First-principles data

Compound, Symmetry, Method, Result
AgBiOTe, P4/nmm, r2SCAN, averaged Ag self-IFC 52 N/m; averaged Bi self-IFC 95 N/m; averaged O self-IFC 91 N/m; averaged Te self-IFC 75 N/m
Mg4MnSe5, I-4, r2SCAN+rVV10, averaged Mg self-IFC 99 N/m; averaged Mn self-IFC 103 N/m; averaged Se self-IFC 114 N/m
Cl3NdO12, P63/m, r2SCAN, averaged Nd self-IFC 182 N/m; averaged Cl self-IFC 1348 N/m; averaged O self-IFC 359 N/m
BaO3Ta, Pm-3m, r2SCAN, averaged Ba self-IFC 101 N/m; averaged Ta self-IFC 408 N/m; averaged O self-IFC 179 N/m
Ba3O7Ta2, I4/mmm, r2SCAN, averaged Ba self-IFC 97 N/m; averaged Ta self-IFC 404 N/m; averaged O self-IFC 159 N/m
AgBHg2Se4, I-4, r2SCAN+rVV10, averaged Ag self-IFC 59 N/m; averaged Hg self-IFC 63 N/m; averaged B self-IFC 168 N/m; averaged Se self-IFC 142 N/m
orthorhombic Nb2Ni4O9, Pbcn, r2SCAN+U, averaged Ni self-IFC 199 N/m; averaged Nb self-IFC 515 N/m; averaged O self-IFC 215 N/m
HfO4Zr, Cmmm, r2SCAN, averaged Hf self-IFC 335 N/m; averaged Zr self-IFC 328 N/m; averaged O self-IFC 204 N/m
Ac3Ga5O14Pb, P321, r2SCAN, averaged Pb self-IFC 376 N/m; averaged Ga self-IFC 364 N/m; averaged Ac self-IFC 164 N/m; averaged O self-IFC 204 N/m
IrS2, Pnma, r2SCAN, averaged Ir self-IFC 345 N/m; averaged S self-IFC 220 N/m
HfMg6S8, Fm-3m, r2SCAN, averaged Mg self-IFC 73 N/m; averaged Hf self-IFC 192 N/m; averaged S self-IFC 116 N/m
Gd2O4Sr, Fd-3m, r2SCAN, averaged Sr self-IFC 127 N/m; averaged Gd self-IFC 225 N/m; averaged O self-IFC 134 N/m